First-principles data

hybrid DFT (HSE06) predicts that Mg3BN3 [No. 123] has a calculated least direct gap of 1.60 eV, a density of 2.80 g/cm³ and an energy above competing phases of 91 meV/atom. Measurements on Mg3BN3 (tetragonal, high-pressure phase) find a density of 2.8 g/cm³ (calculated from lattice parameters).
DFT (PBEsol) gives Al3TaO7 [C2221] (remark: doubtful) a hole mass (harmonic mean over directions) of 1.889 m_e.
DFT (r2SCAN) gives ScHfRhGa [No. 99] a states at the Fermi level per eV per atom of its element (Sc 3d) of 0.55, a states at the Fermi level per eV per atom of its element (Hf 5d) of 0.55, a states at the Fermi level per eV per atom of its element (Rh 4d) of 0.47, a states at the Fermi level per eV per atom of its element (Ga 4s) of 0.043 and a states at the Fermi level per eV per atom of its element (Ga 4p) of 0.17.
r²SCANh predicts that Na2YBiO4 [No. 10] has a volume of 14 Å³ per atom.
r²SCAN+U gives K4CdPu3O12 [No. 229] an energy of formation of -2.4 eV per atom.
r²SCAN with HSE06 band edges predicts that a substitutional Mg impurity at the Y site (Mg(Y)) in Y2Mo3O12 [No. 113] has a unpaired electrons (charge +1) of 0.00, a unpaired electrons (charge 0) of 1 and a unpaired electrons (charge -1) of 0.00.
HSE06 with spin–orbit coupling predicts that hole carriers in HfZrON2 [No. 107] has a highest power factor over relaxation time (300 K) of 46 ×10¹⁰ W/(m K² s), a highest power factor over relaxation time (600 K) of 89 ×10¹⁰ W/(m K² s) and a highest power factor over relaxation time (900 K) of 130 ×10¹⁰ W/(m K² s).
DFT (r2SCAN) predicts that Be on C's site next to interstitial C in C [Fd-3m] has a metastable transition level above valence band (-1/-2) of 3.88 eV.
DFT (r2SCAN) gives YTaN2 [No. 166] a shear modulus of 151 GPa, a Young's modulus of 378 GPa, a Poisson ratio of 0.25, a density of 10.2 g/cm³, a hydrostatic bulk modulus of 253 GPa and a universal anisotropy index of 0.48.
DFT (r2SCAN) gives Li13Cd3 [No. 38] a states at the Fermi level of 0.39 per eV per atom.
hybrid DFT (HSE06) gives CdZn2S3 [No. 36] a calculated smallest direct gap of 2.832 eV.
r²SCAN+rVV10 gives Mg2SbCl [No. 122] a density of 2.91 g/cm³, an energy above competing phases of 224 meV/atom and a cohesive energy of 2.85 eV/atom.